Computed values

compound; space group; theory; remark; result
GdScS₃; Pnma, no. 62; r²SCAN; -; unit cell volume (20 atoms) 431.4 Å³
monoclinic YNbO₄; -; r²SCAN; -; volume of the unit cell (Z = 4) 295.4 Å³
TiFeCuIn; F-43m; r²SCAN; "not the ground state; doubtful"; volume of the conventional unit cell (16 atoms) 240.9 Å³
BaPbPBr; Pmm2, no. 25; PBEsol+D3(BJ); -; "cell volume 166.6 Å³; number of atoms in the cell 4"
K₃VSe₄; Cmc2₁, no. 36; GGA-PBE; -; unit cell volume (32 atoms) 1047 Å³
TiCuB; Cmcm, no. 63; PET-OMat-S (machine-learned potential); -; unit-cell volume (12 atoms) 131.6 Å³
C14 YOs₂; P6₃/mmc, no. 194; GGA-PBE; -; "volume of the conventional unit cell 217.2 Å³; number of atoms in the cell 12"
SrMnCoGe₂; P4/nmm, no. 129; r²SCAN; -; "unit cell volume (Z = 2) 189.0 Å³; volume per atom 18.90 Å³"
C13H6F4O4Se; P212121; rVV10; -; unit cell volume (Z = 4) 1210 Å³
Y₃In₂; P4/mbm, no. 127; r²SCAN; -; "volume of the conventional unit cell 290.2 Å³; number of formula units Z 2"
Sn₂GeSi; R3m, no. 160; LDA; -; volume of the unit cell (hexagonal axes, 24 atoms) 638.3 Å³
Mg4ZnS5; R3m; HSE06; -; "cell volume V (hexagonal axes, 30 atoms) 664.8 Å³; volume per atom 22.16 Å³"
NbSbSe₄; C2/m, no. 12; r2SCAN+rVV10; -; "volume of the unit cell 304.4 Å³; number of formula units Z 2"
SnGe; F4̄3m, no. 216; LDA; -; "unit cell volume 218.0 Å³; number of formula units Z 4"
Hf₃Rh; Cmcm, no. 63; r2SCAN+SOC; -; "unit-cell volume 316.4 Å³; number of formula units Z 4; volume per atom 19.77 Å³"
Mg₄RuIrSi₂; P6̄m2, no. 187; r²SCAN; -; "cell volume V 134.2 Å³; number of atoms in the cell 8; volume per atom 16.77 Å³"
SrRu₄Sn₆; I4̄2m, no. 121; r²SCAN; -; volume of the unit cell (Z = 2) 474.3 Å³
W₃MoSe₄Te₄; Pmm2, no. 25; PBE+D3(BJ); -; "volume of the conventional unit cell 266.6 Å³; number of formula units Z 1"
SrMgS2; R-3m; GGA-PBEsol; -; "volume of the conventional unit cell (hexagonal axes, 12 atoms) 260.9 Å³; volume per atom 21.74 Å³"
half-Heusler MnRhSb; -; GGA-PBEsol; -; volume of the unit cell (Z = 4) 216.5 Å³
Ag₂ZnSiTe₄; I4̄, no. 82; r²SCAN; -; conventional cell volume (16 atoms) 478.1 Å³
BaFeF₅; C2/c, no. 15; r2SCAN+U; -; "volume of the conventional unit cell 423.1 Å³; number of atoms in the cell 28"
β-HgS; -; GGA-PBEsol; -; "conventional cell volume (Z = 4) 203.8 Å³; volume per atom 25.48 Å³"
BaBPO₅; P3₂21, no. 154; r2SCAN+rVV10; -; "volume of the conventional unit cell (Z = 3) 304.3 Å³; volume per atom 12.68 Å³"
CaCr3O4; Pm-3n; r²SCAN; -; "volume of the conventional unit cell (16 atoms) 180.2 Å³; volume per atom 11.26 Å³"
Sr₂Cu₆Sn; C2/m, no. 12; SOGGA11; -; unit-cell volume (18 atoms) 367.8 Å³
La₆O₈(O₂); Cm, no. 8; r²SCAN; -; cell volume (Z = 2) 508.8 Å³
B1 PuSb; -; GGA-PBEsol; -; "unit cell volume 233.3 Å³; number of atoms in the cell 8"
Zn₅SSe₃Te; R3m, no. 160; PET-OMAD-S (machine-learned potential); -; volume of the unit cell (hexagonal axes, 30 atoms) 558.9 Å³
LaIn; Imma; GGA-PBEsol; -; unit cell volume (Z = 4) 229.8 Å³
PbMg₂I₆; P3̄1m, no. 162; HSE06+D3; -; "unit cell volume 319.6 Å³; number of formula units Z 1"
NpCl₄; I4₁/amd, no. 141; r²SCAN; -; "unit cell volume 533.3 Å³; number of formula units Z 4"